Calculated properties

| Formula | Space group | Theory | Mass that the first step takes up as S [%] |
|---|---|---|---|
| FeCo3Ge | R3m | r2SCAN meta-GGA | 10.5 |